At the r2SCAN+rVV10 level, Sm(IO<sub>3</sub>)<sub>3</sub>·2H<sub>2</sub>O [P-1] shows a [1−10]-direction electron mass of 1.2 m0, an effective mass of electrons at an angle of 14° to [111] of 2.5 m0 and an effective mass of electrons at an angle of 7° to [11−1] of 8.7 m0.

At the r²SCAN level, CuLa<sub>2</sub>O<sub>6</sub>Pt [P2<sub>1</sub>/c] shows an electron effective mass at 14° from c* of 2.1 m0, an electron m* (∥ b) of 2.5 m0 and an electron effective mass m<sub>e</sub>* at 14° from a of 3.5 m0.

According to r2SCAN+rVV10, AcNa<sub>2</sub>PuSe<sub>4</sub> [P2/m] has an electron m* (∥ b) of 5.9 m0, an electron effective mass m<sub>e</sub>* at 15° from a of 10 m0 and an electron effective mass at 15° from c* of 16 m0.

At the r²SCAN level, Li2CeCu2S4 [C2/m] shows an electron m* (∥ b) of 8.6 m0.

According to r²SCAN, X1 phase yttrium orthosilicate has an electron effective mass perpendicular to the bc plane of 1.4 m0, an electron effective mass along the c axis of 2.1 m0 and an electron m* (∥ b) of 2.4 m0.

At the r2SCAN+rVV10 level, BaLi<sub>3</sub>Sb<sub>2</sub> [C2/m] shows an electron effective mass along the c axis of 0.23 m0, an electron m* (∥ b) of 0.56 m0 and an electron effective mass perpendicular to the bc plane of 20 m0.

At the r²SCAN level, BiCl<sub>2</sub>LaO<sub>2</sub> [P4mm] shows an electron effective mass in the ab plane of 0.34 m0 and an electron effective mass along the c axis of 0.39 m0.

At the r2SCAN+rVV10 level, C14H10N2O2 [P-1] shows an effective mass of electrons at an angle of 5° to [011] of 2.3 m0, an electron effective mass at 5° from the normal to the bc plane of 17 m0 and an effective mass of electrons at an angle of 2° to [01−1] of 47 m0.

At the r2SCAN+rVV10 level, C<sub>5</sub>H<sub>8</sub>N<sub>2</sub>S [Cmcm] shows an electron m* (∥ b) of 1.6 m0, an effective electron mass in the a direction of 1.7 m0 and an electron effective mass along the c axis of 1.7 m0.

At the r²SCAN level, F<sub>6</sub>K<sub>2</sub>Sb [P4<sub>2</sub>/mnm] shows an electron effective mass in the ab plane of 5.3 m0 and an electron effective mass along the c axis of 4.9 m0.

At the r2SCAN+rVV10 level, C<sub>20</sub>H<sub>28</sub>N<sub>6</sub>O<sub>6</sub> [P-1] shows an electron effective mass at 8° from the b axis of 1.1 m0 and an electron effective mass m<sub>e</sub>* at 8° from a of 2.9 m0.

According to r²SCAN, Ba<sub>10</sub>Bi<sub>9</sub>O<sub>30</sub>Y [P-1] has an electron effective mass m<sub>e</sub>* at 16° from a of 0.33 m0, an electron effective mass at 14° from the b axis of 1.4 m0 and an electron effective mass at 13° from c* of 3.5 m0.

According to r²SCAN, Rb<sub>2</sub>Re<sub>3</sub>S<sub>6</sub> [C2/c] has an effective electron mass in the a direction of 1.4 m0, a m<sub>e</sub>* (⊥ ab) of 1.9 m0 and an electron m* (∥ b) of 4.9 m0.

According to r²SCAN, Au<sub>2</sub>CdO<sub>4</sub> [I4<sub>1</sub>/a] has an electron effective mass in the ab plane of 2.5 m0 and an electron effective mass along the c axis of 5.1 m0.

According to r²SCAN, AcCuZr2N4 [Cmcm] has an effective electron mass in the a direction of 0.53 m0, an electron m* (∥ b) of 1.3 m0 and an electron effective mass along the c axis of 3.1 m0.

According to r2SCAN+U, Ca<sub>5</sub>MnO<sub>6</sub> [C2/m] has an electron m* (∥ b) of 0.69 m0, an electron effective mass m<sub>e</sub>* at 5° from a of 0.70 m0 and an electron effective mass at 5° from c* of 0.88 m0.

According to r2SCAN+U, CsMnPO3F3 [P21] has an electron effective mass along the c axis of 10 m0.

At the r²SCAN level, C<sub>2</sub>FrO<sub>6</sub>Y [C2/c] shows an electron effective mass m<sub>e</sub>* at 7° from a of 0.86 m0, an electron m* (∥ b) of 1.1 m0 and an electron effective mass at 7° from c* of 1.7 m0.

According to r²SCAN, Cu<sub>2</sub>GaHoO<sub>7</sub>Sr<sub>2</sub> [Ima2] has an electron effective mass along the c axis of 0.71 m0, an electron m* (∥ b) of 0.71 m0 and an effective electron mass in the a direction of 44 m0.

At the r²SCAN level, HHoSe [P-6m2] shows an electron effective mass in the ab plane of 0.21 m0 and an electron effective mass along the c axis of 0.56 m0.

At the r2SCAN+rVV10 level, Na<sub>2</sub>NpS<sub>6</sub>Sr<sub>3</sub> [C2/m] shows an electron effective mass at 3° from c* of 6.2 m0 and an electron m* (∥ b) of 9.9 m0.

According to r2SCAN+rVV10, C<sub>10</sub>H<sub>6</sub>Br<sub>4</sub>Cl<sub>2</sub>CuN<sub>2</sub> [C2/c] has an electron m* (∥ b) of 23 m0.

At the r2SCAN+rVV10 level, Na2CdPdCl6 [P1] shows an electron effective mass at 6° from the b axis of 2.3 m0, an effective mass of electrons at an angle of 14° to [1−11] of 5.2 m0 and an effective mass of electrons at an angle of 24° to [10−1] of 35 m0.

At the r2SCAN+rVV10 level, C<sub>7</sub>H<sub>10</sub>O<sub>5</sub> [P2<sub>1</sub>] shows an electron effective mass m<sub>e</sub>* at 4° from a of 8.1 m0 and an electron effective mass at 4° from c* of 39 m0.

At the r2SCAN+rVV10 level, GeH<sub>2</sub>I<sub>2</sub>S [Cmc2<sub>1</sub>] shows an electron m* (∥ b) of 0.11 m0 and an electron effective mass along the c axis of 1.8 m0.

At the r²SCAN level, N<sub>2</sub>SiSr [Cmce] shows an electron m* (∥ b) of 0.57 m0, an electron effective mass along the c axis of 0.72 m0 and an effective electron mass in the a direction of 0.89 m0.

At the r²SCAN level, Cu<sub>3</sub>TaS<sub>4</sub> (copper tantalum sulfide) [Pmn2<sub>1</sub>] shows an electron m* (∥ b) of 1.5 m0, an electron effective mass along the c axis of 1.5 m0 and an effective electron mass in the a direction of 4.2 m0.

According to r²SCAN, Ba<sub>6</sub>O<sub>12</sub>Ru<sub>2</sub>Zn [C2/m] has an electron m* (∥ b) of 6.1 m0 and an electron effective mass along the c axis of 19 m0.

According to r²SCAN, MgVAsO6 [P-31c] has an electron effective mass in the ab plane of 0.85 m0 and an electron effective mass along the c axis of 15 m0.

According to r2SCAN+U, LaCeTi2O6 [Pmn21] has an electron effective mass along the c axis of 1.5 m0, an electron m* (∥ b) of 1.8 m0 and an effective electron mass in the a direction of 2.9 m0.

According to r2SCAN+U, AgCrF4 [P21/c] has an electron m* (∥ b) of 1.6 m0 and an electron effective mass along the c axis of 1.7 m0.

At the r2SCAN+rVV10 level, C<sub>15</sub>H<sub>16</sub>N<sub>4</sub>O [P-1] shows an electron effective mass at 9° from the b axis of 4.2 m0 and an electron effective mass at 13° from the normal to the bc plane of 16 m0.